Ba2Ir3AgSn4 in P-4m2; DFT-r2SCAN; mass density 9.90 g cm⁻³
BaPdC2O6 in R-3m; DFT-PBEsol; heat of formation -1.56 eV atom⁻¹
LaHBrI in P-3m1, at the lattice parameters of YHBrI; r2SCAN+D3(BJ); nearest-neighbor distance averaged over all atoms 2.674 Å; mean distance between the lanthanum site and the 3 closest atoms 2.255 Å
C12H18Cd2Cl4N6S2 in P-1; r2SCAN+D3(BJ); heat of formation -0.29 eV atom⁻¹